DFT results

formula; space group; case; functional; remark; electron work function [eV]
Rh₃Te₂; Cmcm; (100) facet; r²SCAN; -; 4.7
Pb5Sn4Te10; C2/m; (20-3) surface; r²SCAN; -; 4.5
AsBrMo; -; Se(Br) in a sheet, substitution level 1/12; DFT-LDA; doubtful; 5.9
Heusler ScCu2In; Fm-3m; (110) surface; r²SCAN; -; 4.1
FeGe₂PdSr; I-4m2; (100) facet, 6.4 Å thin film; GGA-PBEsol; -; 3.8
SbYZr; I4/mmm; (001) facet; r²SCAN; -; 2.4
BaRh₂; P6/mmm; (10-11) facet; GGA-PBE; -; 3.5
C₃Nb₂Ta₂; R3m; (11-20) facet, 4.7 Å thin film; GGA-PBEsol; -; 3.9